DFT-r2SCAN run on Ta5VIr2 in P-4m2 finished: L* (CIELAB colour) = 84, CIELAB a* = -1, CIELAB b* = 0.00, C*ab = 1